{"formula": "Zr₆CP₂", "sg": "C2/m, #12", "xc": "r2SCAN", "elastic constant (C46) [GPa]": -17.2}
{"formula": "Ta2NbW8", "sg": "C2/m", "xc": "r2SCAN", "elastic constant (C46) [GPa]": 3.7}
{"formula": "Mo4Fe3", "sg": "P6/mmm", "xc": "r2SCAN", "elastic constant (C11) [GPa]": 341, "elastic constant (C12) [GPa]": 217, "elastic constant (C13) [GPa]": 108, "elastic constant (C33) [GPa]": 411, "elastic constant (C44) [GPa]": 78.8}
{"formula": "laffittite (AgHgAsS₃)", "xc": "r2SCAN", "elastic constant (C11) [GPa]": 69.1, "elastic constant (C12) [GPa]": 28.2, "elastic constant (C13) [GPa]": 22.8, "elastic constant (C22) [GPa]": 70.8, "elastic constant (C23) [GPa]": 26.7, "elastic constant (C33) [GPa]": 45.8}
{"formula": "Y₆Ag₅Al", "sg": "Cmmm, #65", "xc": "r2SCAN", "elastic constant (C44) [GPa]": 35.4, "elastic constant (C55) [GPa]": 38.7, "elastic constant (C66) [GPa]": 23.4}
{"formula": "Ca2Pb3(AsO4)3Cl", "sg": "P63/m", "xc": "r2SCAN", "elastic constant (C11) [GPa]": 98.9, "elastic constant (C12) [GPa]": 35.4, "elastic constant (C13) [GPa]": 53.5, "elastic constant (C33) [GPa]": 134, "elastic constant (C44) [GPa]": 23.7}
{"formula": "CsTi₅Te₈", "sg": "C2/m, #12", "xc": "r²SCAN+rVV10", "elastic constant (C46) [GPa]": 5.0}
{"formula": "Ba₇PdAu₄", "sg": "Cm, #8", "xc": "r2SCAN", "elastic constant (C44) [GPa]": 6.6, "elastic constant (C55) [GPa]": 8.3, "elastic constant (C66) [GPa]": 15.6, "elastic constant (C15) [GPa]": -1.0, "elastic constant (C25) [GPa]": 0.2, "elastic constant (C35) [GPa]": 1.3}
{"formula": "ordered AgTe₁.₅S₀.₅", "sg": "Cc, #9", "xc": "r²SCAN+rVV10", "elastic constant (C11) [GPa]": 47.9, "elastic constant (C12) [GPa]": 17.5, "elastic constant (C13) [GPa]": 10.3, "elastic constant (C22) [GPa]": 71.8, "elastic constant (C23) [GPa]": 20.1, "elastic constant (C33) [GPa]": 29.3}
{"formula": "ordered Ba₀.₂Ca₀.₈Te", "sg": "C2/m, #12", "xc": "r²SCAN+rVV10", "elastic constant (C11) [GPa]": 64.6, "elastic constant (C12) [GPa]": 30.1, "elastic constant (C13) [GPa]": 23.0, "elastic constant (C22) [GPa]": 69.4, "elastic constant (C23) [GPa]": 17.3, "elastic constant (C33) [GPa]": 75.9}
{"formula": "C₄H₈N₁₀O₂", "sg": "P1̄, #2", "xc": "r²SCAN+rVV10", "elastic constant (C45) [GPa]": 17.1, "elastic constant (C46) [GPa]": -11.2, "elastic constant (C56) [GPa]": -16.4}
{"formula": "WMoTeSe₂S", "sg": "P3m1, #156", "xc": "r²SCAN+rVV10", "elastic constant (C11) [GPa]": 187, "elastic constant (C12) [GPa]": 46.9, "elastic constant (C13) [GPa]": 11.5, "elastic constant (C33) [GPa]": 50.2, "elastic constant (C44) [GPa]": 15.9, "elastic constant (C14) [GPa]": -0.1}
{"formula": "La2Pt3CuSi4", "sg": "P-4m2", "xc": "r2SCAN", "elastic constant (C11) [GPa]": 240, "elastic constant (C12) [GPa]": 74.1, "elastic constant (C13) [GPa]": 112, "elastic constant (C33) [GPa]": 218, "elastic constant (C44) [GPa]": 79.1, "elastic constant (C66) [GPa]": 44.3}
{"formula": "BaPt6Ga4", "sg": "P-6m2", "xc": "r2SCAN", "elastic constant (C11) [GPa]": 225, "elastic constant (C12) [GPa]": 127, "elastic constant (C13) [GPa]": 125, "elastic constant (C33) [GPa]": 203, "elastic constant (C44) [GPa]": 42.9}
{"formula": "Ta₃WB₄", "sg": "Pm, #6", "xc": "r2SCAN", "elastic constant (C11) [GPa]": 591, "elastic constant (C12) [GPa]": 173, "elastic constant (C13) [GPa]": 173, "elastic constant (C22) [GPa]": 579, "elastic constant (C23) [GPa]": 199, "elastic constant (C33) [GPa]": 576}
{"formula": "C₄H₁₀K₂O₁₂P₄Zn₂", "sg": "P1̄, #2", "xc": "r²SCAN+rVV10", "elastic constant (C44) [GPa]": 19.7, "elastic constant (C55) [GPa]": 27.0, "elastic constant (C66) [GPa]": 26.9, "elastic constant (C14) [GPa]": 3.5, "elastic constant (C15) [GPa]": 0.0, "elastic constant (C16) [GPa]": 2.4}